Ga4LaNaS8 (space group Fddd), point defect Zr_{La}, site 8a at 0.12 0.12 0.12 by DFT-HSE06 → (0/1+) thermodynamic transition level above the valence band edge 2.00 eV, (0/1+) thermodynamic transition level below the conduction band edge 1.22 eV
C7H14ClN10NdO6 (space group P-1), point defect V_{H}, site 2i at 0.48 0.34 0.74 by r²SCAN+rVV10 with HSE06 band edges (remark: further charges may be stable) → number of singly occupied orbitals in the 0 charge state 1, number of singly occupied orbitals in the -1 charge state 0.00
YSbOS2 (space group P4/nmm) by r²SCAN+rVV10 (remark: doubtful: it includes the strain energy of another functional's geometry) → E_f -2.0 eV/atom
Mo2Ti2HfN5 (space group R3m) by r²SCAN+SOC → computed band gap 0.0 eV
A15 Nb3Pt (space group Pm-3n) by SevenNet-0 (machine-learned potential) → E_f -0.4 eV/atom
GaInK2Te4 (space group I-4), I-4 order with 33% unlike pairs by DFT-HSE06 → volume per atom 39 A^3/atom
ScInTeSe (space group R3m) by r²SCAN+rVV10 → average volume of scandium atoms by Bader partitioning 11.4 Å^3, average volume of indium atoms by Bader partitioning 28.8 Å^3, average volume of tellurium atoms by Bader partitioning 37.9 Å^3, average volume of selenium atoms by Bader partitioning 33.3 Å^3
NiTiHf2 (space group P4/mmm) by PET-OMat-S (machine-learned potential) → volume per atom 18 A^3/atom